DFT (r2SCAN) predicts that PtRh2W in Ama2 has an ε″ (interband, 3 eV) of 39 and an ε″ (interband, 5 eV) of 9.7. DFT (r2SCAN) predicts that Pt3IrZr2Si4 in P-4m2 has an ε″ (interband, 3 eV) of 17 and an ε″ (interband, 5 eV) of 9.2. DFT (r2SCAN) predicts that CaNi2Al in Pmmn has an ε″ (interband, 3 eV) of 9.1 and an ε″ (interband, 5 eV) of 3.1. DFT (r2SCAN) predicts that Zn11CuLa in C2/m has an ε″ (interband, 3 eV) of 12 and an ε″ (interband, 5 eV) of 5.8. DFT (r2SCAN) predicts that AlCoFeSi in Pmmm has an ε″ (interband, 0.5 eV) of 17, an ε″ (interband, 0.75 eV) of 17, an ε″ (interband, 1 eV) of 19, an ε″ (interband, 1.25 eV) of 20, an ε″ (interband, 1.5 eV) of 19 and an ε″ (interband, 2 eV) of 16. DFT (r2SCAN) predicts that ZnLa in Cmcm has an ε″ (interband, 0.5 eV) of 64, an ε″ (interband, 0.75 eV) of 53, an ε″ (interband, 1 eV) of 41, an ε″ (interband, 1.25 eV) of 32, an ε″ (interband, 1.5 eV) of 33 and an ε″ (interband, 2 eV) of 19. r2SCAN+U predicts that SnFeBa2O6 in Fm-3m has an ε″ (interband, 0.5 eV) of 20, an ε″ (interband, 0.75 eV) of 14, an ε″ (interband, 1 eV) of 7.2, an ε″ (interband, 1.25 eV) of 3.5, an ε″ (interband, 1.5 eV) of 3.1 and an ε″ (interband, 2 eV) of 0.78. DFT (r2SCAN) gives La2Mg2Rh4B in I4/mmm an ε″ (interband, 3 eV) of 12 and an ε″ (interband, 5 eV) of 8.6.